{"compound": "CoNi5PtRu", "space_group": "P4/mmm, No. 123", "method": "LDA", "remark": "another spin order may be lower", "total magnetic moment per formula unit [μB]": 3.39}
{"compound": "CoNb2V", "space_group": "P-6m2, No. 187", "method": "r²SCAN", "magnetic moment [μB/formula unit]": 0.00}
{"compound": "FIr2O3", "space_group": "P321, No. 150", "method": "r²SCAN", "remark": "the magnetic order is undecided", "net moment [μB/formula unit]": 0.28}
{"compound": "GeRh6V5", "space_group": "Immm, No. 71", "method": "r²SCAN", "total magnetization [μB per formula unit]": 0.00}